Simulation summary

Fm-3m Ag(111) on R-3c InF3(0001) by r²SCAN+rVV10 (remark: this method failed a lab check: work of separation) → W_sep 0.59 J/m²
orthorhombic LaMn2AmO6 (Pmc2_1, No. 26) by r²SCAN+U shifted to the HSE06 gap → calculated optical absorption onset relative to Eg 0.63 eV, direct absorption edge (α = 10 μm⁻¹) 2.69 eV, optical absorption coefficient for vertical transitions at a wavelength of 589 nm 3.4 per μm, limiting efficiency of a 0.5-micrometre-thick solar cell based on the direct absorption spectrum 14.1 %
orthorhombic Sr2In (Pnma, No. 62) by r²SCAN → C44 15.0 GPa, C55 6.7 GPa, C66 16.2 GPa
triclinic Ta3S5 (P1, No. 1) by r²SCAN → tantalum 5d density of states at the Fermi energy per eV per tantalum atom 0.089, sulfur 3p density of states at the Fermi energy per eV per sulfur atom 0.016
Y5NiZn4 (P4/mmm) by r²SCAN → wavelength of the reflectance dip 420 nm, reflectance R(λ_dip) 44 %
hexagonal Y3Mg3Au2Ga (P-62m, No. 189) by r²SCAN → mean Bader atomic volume of yttrium 17.4 Å3, mean Bader atomic volume of magnesium 8.2 Å3, mean Bader atomic volume of gold 41.7 Å3, mean Bader atomic volume of gallium 44.0 Å3
monoclinic V5Pd (C2/m, No. 12), substitutional niobium on the vanadium site (Nb(V)) (site 2 of 3), 1 in 20 by r²SCAN → density of electronic states g(E) within roughly 0.4 eV on either side of the Fermi level 0.997 states/eV per atom
sphalerite-type CdTe, phosphorus–phosphorus defect pair (P(Te)–P(Te)) by r²SCAN (remark: a lower state of P_Te–P_Te(+1) may be missing) → transition level ε(1+/2+) measured from the VBM -0.19 eV, transition level ε(2-/1+) measured from the VBM 0.22 eV
Sr4Zr3TiO12 (P-1) by r²SCAN+rVV10 → enthalpy of formation -3.61 eV atom⁻¹
PbAl2SnO6 (P4/mmm), on the lattice of BaAl2SnO6 by AM05 → calculated band-gap energy 0.00 eV
trigonal WMo2O8 (P-3m1, No. 164), +3% biaxial strain in the (001) plane, other dimensions held by r²SCAN+rVV10 → density of electronic states g(E) within roughly 0.4 eV on either side of the Fermi level 0.301 states/eV per atom, elastic strain energy 16.64 meV per atom, average in-plane stress (σxx + σyy)/2 (tensile > 0) 5.965 GPa
orthorhombic Ag2CoGe2Te5 (Pca2_1, No. 29) by r²SCAN+rVV10 → volume 24.6 Å³/atom
WO glass (atomic ratio W:O = 25:75), substitutional phosphorus on the oxygen site (P(O)), mean over sites by HSE (remark: this method failed its lab check; a learned potential made the glass; only 2 of 6 sites gave a value) → effective U for charge state 0 -0.22 eV
C6H14N2O9 (C2/c) by r²SCAN+rVV10 → calculated band-gap energy 3.75 eV
perovskite LaLuO3, substitutional fluorine on the oxygen site (F(O)), site 4c at 0.45 0.25 0.62 by HSE (remark: further charges may be stable) → transition level ε(1-/1+) measured from the VBM 5.37 eV, transition level ε(1-/1+) measured down from the CBM 0.99 eV
monoclinic Ca3InGa3 (C2/m, No. 12) by r²SCAN → enthalpy of formation -0.54 eV atom⁻¹